Calculated properties

ZrTiCu4In2 (P4/mmm, No. 123)
functional: SCAN
formation energy: -0.26 eV per atom

GaCr5S8 (Cm, No. 8)
functional: r²SCAN
formation energy: -0.94 eV per atom

monazite-type calcium selenate (P21/c, No. 14)
functional: HSE06
formation energy: -1.69 eV per atom
experiment: CaSeO4 (phase not stated): formation enthalpy -1112.1 kJ/mol, or -1.9211 eV/atom (powder, 298 K, solution calorimetry)

Mn2Sc2S5 (Cm, No. 8)
functional: r2SCAN+rVV10
formation energy: -1.72 eV per atom

WRuNi2 (I-4m2, No. 119)
functional: LDA
remark: doubtful: it includes the strain energy of another functional's geometry
formation energy: -0.06 eV per atom

Pt2Sn5 (R-3m, No. 166)
functional: r²SCAN
formation energy: -0.31 eV per atom

Zr2Zn2Al (I4/mmm, No. 139)
functional: r²SCAN
formation energy: -0.36 eV per atom

HfTiZnGa (I-4m2, No. 119)
functional: PBEsol
formation energy: -0.36 eV per atom

LuSeO3F (P-1)
functional: PBEsol
formation energy: -2.38 eV per atom

KAu3Sn3 (Pmmn, No. 59)
functional: r²SCAN
formation energy: -0.27 eV per atom

CaZn2P2 (P-3m1, No. 164)
functional: optB88-vdW
formation energy: -0.78 eV per atom

SrCaAu2As2 (P-3m1)
functional: r²SCAN
formation energy: -1.03 eV per atom

WAg12 (Im-3)
functional: SevenNet-l3i5 (machine-learned potential)
formation energy: 0.38 eV per atom

La2PdSn8 (P4/mmm, No. 123)
functional: r²SCAN
formation energy: -0.45 eV per atom

Mg4W3TeO16 (P2)
functional: HSE06
formation energy: -2.25 eV per atom

Ag2InGaSe4 (I-4, No. 82)
functional: PET-MAD-S 1.6 (machine-learned potential)
formation energy: -0.54 eV per atom

ScMn2 (Fd-3m)
functional: r²SCAN
remark: doubtful: the run may have ended in a false, metastable or unconverged electronic or spin state
formation energy: 0.15 eV per atom

Fe7Ir (P4/mmm, No. 123)
functional: r²SCAN
formation energy: -0.09 eV per atom

TlYS2 (R-3m, No. 166)
functional: r2SCAN+rVV10
formation energy: -1.74 eV per atom

Sc3Zn4Ge4 (C2/m, No. 12)
functional: r²SCAN
formation energy: -0.42 eV per atom

RbNi2F6 (Fd-3m, No. 227)
functional: r²SCAN
formation energy: -2.39 eV per atom

Rb7Au3O2 (I4/mmm)
functional: r²SCAN
formation energy: -0.68 eV per atom

CaCuN (P4/mmm, No. 123)
functional: r²SCAN
formation energy: -0.57 eV per atom

Zr12InAl3 (P4/mmm)
functional: r²SCAN
formation energy: -0.31 eV per atom